crystal & space group & system & theory & remark & result \\
\hline
2D heterostructure Mo$_{0.25}$W$_{0.75}$S$_{2}$/In2Se3-oct & - & - & r2SCAN+rVV10 with HSE06 band edges & this method failed a lab check: barrier for holes & hole barrier from the lower sheet into the upper -0.807 eV \\
GaSc$_{5}$N$_{6}$ & C2/m, monoclinic & under biaxial strain of +1% in the (001) plane & DFT-r2SCAN & doubtful & mean electron effective mass 0.33 m_e \\
GaNaPH & P3m1, trigonal & - & PET-MAD-S 1.6 (machine-learned potential) & - & elastic constant C44 19.97 GPa; Poisson's ratio (Hill average) 0.214; longitudinal speed of sound in a polycrystal 5.165 km/s; transverse speed of sound in a polycrystal 3.117 km/s; elastic Debye temperature 396.4 K \\
AlPt$_{6}$Li$_{3}$ & Cmmm, orthorhombic & - & DFT-r2SCAN & - & density 14.51 g/cm³; energy above competing phases 94 meV/atom; cohesive energy 4.88 eV/atom; states at Fermi level 0.44 per eV per atom \\
iron(II,III) oxide (Fe$_{3}$O$_{4}$) & Imma, orthorhombic & - & GW (G0W0@HSE06) & - & distance between the two spins' valence tops 1.85 eV; distance between the two spins' conduction bottoms 0.98 eV; quasiparticle weight at valence top 0.64; quasiparticle weight at conduction bottom 0.70 \\
Sc4InSbN2 & P-6m2 & - & DFT-r2SCAN & - & mean Bader basin volume (Sc) 10.9 Å³; mean Bader basin volume (In) 31.9 Å³; mean Bader basin volume (Sb) 30.0 Å³; mean Bader basin volume (N) 15.3 Å³ \\
SnBe$_{2}$GeP$_{4}$ & I-4, tetragonal & under biaxial strain of -1% in the (001) plane & PET-OMat-S+D3(BJ) (machine-learned potential) & - & lowest optical phonon at the zone centre (negative if imaginary) 113.1 cm⁻¹ \\
Au$_{2}$Ca$_{4}$Se$_{3}$ & P-3m1, trigonal & - & DFT-r2SCAN & - & net magnetic moment 0.00 μB/atom \\
AlIn$_{3}$Au$_{2}$Ca$_{2}$ & Cm, monoclinic & - & DFT-r2SCAN & - & mean Bader basin volume (Ca) 14.4 Å³; mean Bader basin volume (Au) 30.6 Å³; mean Bader basin volume (In) 25.8 Å³; mean Bader basin volume (Al) 13.6 Å³ \\
RuNbTa$_{2}$ & P4/mmm, tetragonal & under biaxial strain of -2.25% in the (100) plane & DFT-PBEsol & - & lowest optical phonon at the zone centre (negative if imaginary) 126.1 cm⁻¹ \\
face-centered cubic Ag (111)/cubic Xe (111) interface & - & - & r2SCAN+rVV10 & - & shortest distance across 3.62 Å; interface dipole 0.617 eV \\
VCrCsCl$_{6}$ & P312, trigonal & - & r2SCAN + spin-orbit coupling & - & orbital moments (spins along c, V) -0.025 μB; orbital moments (spins along [1 −1 0], Cr) -0.019 μB; orbital moments (spins along [1 −1 0], V) -0.025 μB \\
ZnInGaO4 & R3m & Ti on Ga's site & r2SCAN with HSE06 band edges & further charges may be stable & transition level below conduction band (+1/0) 0.03 eV \\
alumina (Al$_{2}$O$_{3}$) & Pbca, orthorhombic & - & DFT-r2SCAN & - & rms displacement along one axis at 0 K (Al) 0.041 Å; rms displacement along one axis at 0 K (O) 0.047 Å \\
monoclinic Al$_{2}$O$_{3}$ (100)/tetragonal CdGeAs$_{2}$ (100) interface & - & - & r2SCAN+rVV10 & - & work of separation 0.45 J/m²; shortest distance across 2.03 Å; interface dipole -0.85 eV \\
YFeAl & Imma & - & DFT-r2SCAN & - & elastic constant (C11) 176 GPa; elastic constant (C12) 30.2 GPa; elastic constant (C13) 39.6 GPa; elastic constant (C22) 161 GPa; elastic constant (C23) 60.3 GPa; elastic constant (C33) 138 GPa \\